We ran r²SCAN with HSE06 band edges on substitutional Cl on the O site in β-MgMoO₄ (space group C2/m) (Wyckoff 8j, x = 0.14, y = 0.36, z = 0.61) and found that its zero phonon line (hole capture at charge 0) is 3.34 eV, its relaxation energy (hole capture at charge 0) is 0.87 eV, its mean phonon energy (hole capture at charge 0) is 81 meV, its lower bound on the Huang Rhys factor (hole capture at charge 0) is 10.7, its classical barrier to nonradiative capture (hole capture at charge 0) is 1.76 eV and its emission peak if radiative (hole capture at charge 0) is 2.47 eV.